Compound & Space group & Case & Functional & Remark & Result \\
\hline
H1 Li4 N1 & I4$_1$/a, No. 88 & n-type carriers & r²SCAN + SOC & - & S at carrier concentration 1e+18 cm⁻³ and T = 300 K -408 μV K⁻¹; S at carrier concentration 1e+19 cm⁻³ and T = 300 K -217 μV K⁻¹; S at carrier concentration 1e+20 cm⁻³ and T = 300 K -72 μV K⁻¹; S at carrier concentration 1e+21 cm⁻³ and T = 300 K -79 μV K⁻¹ \\
BiInO$_3$ (bismuth indium oxide) & Pna2$_1$, No. 33 & n-type carriers & r²SCAN + SOC & - & S at carrier concentration 1e+18 cm⁻³ and T = 300 K -663 μV K⁻¹; S at carrier concentration 1e+19 cm⁻³ and T = 300 K -465 μV K⁻¹; S at carrier concentration 1e+20 cm⁻³ and T = 300 K -273 μV K⁻¹; S at carrier concentration 1e+21 cm⁻³ and T = 300 K -106 μV K⁻¹ \\
Ag$_4$TiSe$_4$ (silver titanium selenide) & I$\bar{4}$2m, No. 121 & free holes & HSE06 + SOC & - & S at carrier concentration 1e+18 cm⁻³ and T = 300 K 592 μV K⁻¹; S at carrier concentration 1e+19 cm⁻³ and T = 300 K 395 μV K⁻¹; S at carrier concentration 1e+20 cm⁻³ and T = 300 K 202 μV K⁻¹; S at carrier concentration 1e+21 cm⁻³ and T = 300 K 65 μV K⁻¹ \\
CuNbO$_3$ (copper niobium oxide) & P2$_1$/c, No. 14 & free holes & r²SCAN + SOC & The undoped crystal's own electrons and holes change the coefficient by 10 μV/K or more up to 10¹⁸ per cm³ at 600 K and up to 10²⁰ at 900 K, and the second set's often at heavier doping and lower temperature too. Those values, of which some even have their sign reversed, hang on the gap, and on giving electrons and holes the same relaxation time. r2SCAN usually makes a gap too narrow. HSE06 gives these bands a gap of 1.80 eV & S at carrier concentration 1e+18 cm⁻³ and T = 300 K 728 μV K⁻¹; S at carrier concentration 1e+19 cm⁻³ and T = 300 K 530 μV K⁻¹; S at carrier concentration 1e+20 cm⁻³ and T = 300 K 333 μV K⁻¹; S at carrier concentration 1e+21 cm⁻³ and T = 300 K 145 μV K⁻¹ \\
CsTbS$_2$ (cesium terbium sulfide) & R$\bar{3}$m, No. 166 & free holes & r²SCAN + SOC & - & S at carrier concentration 1e+18 cm⁻³ and T = 300 K 526 μV K⁻¹; S at carrier concentration 1e+19 cm⁻³ and T = 300 K 333 μV K⁻¹; S at carrier concentration 1e+20 cm⁻³ and T = 300 K 169 μV K⁻¹; S at carrier concentration 1e+21 cm⁻³ and T = 300 K 71 μV K⁻¹ \\
Ag(C$_4$H$_4$N$_2$)(NO$_2$) & C2/c, No. 15 & n-type carriers & r²SCAN + SOC & - & S at carrier concentration 1e+18 cm⁻³ and T = 300 K -543 μV K⁻¹; S at carrier concentration 1e+19 cm⁻³ and T = 300 K -347 μV K⁻¹; S at carrier concentration 1e+20 cm⁻³ and T = 300 K -166 μV K⁻¹; S at carrier concentration 1e+21 cm⁻³ and T = 300 K -72 μV K⁻¹ \\
Cu2HgGeTe3S & Cm & holes & r²SCAN + SOC & The undoped crystal's own electrons and holes change the coefficient by 10 μV/K or more up to 10²⁰ per cm³ at 300 K, up to 10²⁰ at 600 K and up to 10²⁰ at 900 K, and the second set's often at heavier doping and lower temperature too. Those values, of which some even have their sign reversed, hang on the overlap, and on giving electrons and holes the same relaxation time. r2SCAN can close a real gap. HSE06 gives these bands a gap of 0.27 eV & S at carrier concentration 1e+18 cm⁻³ and T = 300 K 8 μV K⁻¹; S at carrier concentration 1e+19 cm⁻³ and T = 300 K 17 μV K⁻¹; S at carrier concentration 1e+20 cm⁻³ and T = 300 K 56 μV K⁻¹; S at carrier concentration 1e+21 cm⁻³ and T = 300 K 44 μV K⁻¹ \\
Ca$_3$VN$_3$ (calcium vanadium nitride) & Cmcm, No. 63 & n-type carriers & r²SCAN + SOC & The undoped crystal's own electrons and holes change the coefficient by 10 μV/K or more up to 10¹⁹ per cm³ at 900 K, and the second set's often at heavier doping and lower temperature too. Those values hang on the gap, and on giving electrons and holes the same relaxation time. r2SCAN usually makes a gap too narrow. HSE06 gives these bands a gap of 1.89 eV & S at carrier concentration 1e+18 cm⁻³ and T = 300 K -559 μV K⁻¹; S at carrier concentration 1e+19 cm⁻³ and T = 300 K -362 μV K⁻¹; S at carrier concentration 1e+20 cm⁻³ and T = 300 K -178 μV K⁻¹; S at carrier concentration 1e+21 cm⁻³ and T = 300 K -76 μV K⁻¹ \\
Na$_3$AuO$_2$ (sodium gold oxide) & P4$_2$/mnm, No. 136 & n-type carriers & HSE06 + SOC & - & S at carrier concentration 1e+18 cm⁻³ and T = 300 K -534 μV K⁻¹; S at carrier concentration 1e+19 cm⁻³ and T = 300 K -337 μV K⁻¹; S at carrier concentration 1e+20 cm⁻³ and T = 300 K -154 μV K⁻¹; S at carrier concentration 1e+21 cm⁻³ and T = 300 K -76 μV K⁻¹ \\
zinc-blende GaAs & F-43m & holes & r²SCAN + SOC & The undoped crystal's own electrons and holes change the coefficient by 10 μV/K or more up to 10¹⁸ per cm³ at 900 K, and the second set's often at heavier doping and lower temperature too. Those values hang on the gap, and on giving electrons and holes the same relaxation time. r2SCAN usually makes a gap too narrow. HSE06 gives these bands a gap of 1.26 eV & S at carrier concentration 1e+18 cm⁻³ and T = 300 K 433 μV K⁻¹; S at carrier concentration 1e+19 cm⁻³ and T = 300 K 243 μV K⁻¹; S at carrier concentration 1e+20 cm⁻³ and T = 300 K 99 μV K⁻¹; S at carrier concentration 1e+21 cm⁻³ and T = 300 K 38 μV K⁻¹ \\
SrLaAuS$_3$ (strontium lanthanum gold sulfide) & Cmcm, No. 63 & free holes & r²SCAN + SOC & - & S at carrier concentration 1e+18 cm⁻³ and T = 300 K 544 μV K⁻¹; S at carrier concentration 1e+19 cm⁻³ and T = 300 K 349 μV K⁻¹; S at carrier concentration 1e+20 cm⁻³ and T = 300 K 179 μV K⁻¹; S at carrier concentration 1e+21 cm⁻³ and T = 300 K 77 μV K⁻¹ \\
CaPdTe (calcium palladium telluride) & P6$_3$/mmc, No. 194 & n-type carriers & r²SCAN + SOC & The undoped crystal's own electrons and holes change the coefficient by 10 μV/K or more up to 10¹⁸ per cm³ at 300 K, up to 10¹⁹ at 600 K and up to 10²⁰ at 900 K, and the second set's often at heavier doping and lower temperature too. Those values, of which some even have their sign reversed, hang on the gap, and on giving electrons and holes the same relaxation time. r2SCAN usually makes a gap too narrow. HSE06 gives these bands a gap of 0.14 eV & S at carrier concentration 1e+18 cm⁻³ and T = 300 K -104 μV K⁻¹; S at carrier concentration 1e+19 cm⁻³ and T = 300 K -98 μV K⁻¹; S at carrier concentration 1e+20 cm⁻³ and T = 300 K -107 μV K⁻¹; S at carrier concentration 1e+21 cm⁻³ and T = 300 K -102 μV K⁻¹ \\
Li(NH3)B3H8 & Cc & holes & r²SCAN + SOC & The holes are so heavy that they may hop rather than move in bands, which the calculation assumes & S at carrier concentration 1e+18 cm⁻³ and T = 300 K 757 μV K⁻¹; S at carrier concentration 1e+19 cm⁻³ and T = 300 K 559 μV K⁻¹; S at carrier concentration 1e+20 cm⁻³ and T = 300 K 360 μV K⁻¹; S at carrier concentration 1e+21 cm⁻³ and T = 300 K 159 μV K⁻¹ \\
Ge1 O6 Sr1 W1 & P312, No. 149 & n-type carriers & HSE06 + SOC & - & S at carrier concentration 1e+18 cm⁻³ and T = 300 K -506 μV K⁻¹; S at carrier concentration 1e+19 cm⁻³ and T = 300 K -310 μV K⁻¹; S at carrier concentration 1e+20 cm⁻³ and T = 300 K -137 μV K⁻¹; S at carrier concentration 1e+21 cm⁻³ and T = 300 K -34 μV K⁻¹ \\
H-LaBO$_3$ & P2$_1$/m, No. 11 & n-type carriers & r²SCAN + SOC & - & S at carrier concentration 1e+18 cm⁻³ and T = 300 K -663 μV K⁻¹; S at carrier concentration 1e+19 cm⁻³ and T = 300 K -465 μV K⁻¹; S at carrier concentration 1e+20 cm⁻³ and T = 300 K -269 μV K⁻¹; S at carrier concentration 1e+21 cm⁻³ and T = 300 K -100 μV K⁻¹ \\
Ge2 N3 Na1 & Cmc2$_1$, No. 36 & n-type carriers & r²SCAN + SOC & - & S at carrier concentration 1e+18 cm⁻³ and T = 300 K -331 μV K⁻¹; S at carrier concentration 1e+19 cm⁻³ and T = 300 K -150 μV K⁻¹; S at carrier concentration 1e+20 cm⁻³ and T = 300 K -41 μV K⁻¹ \\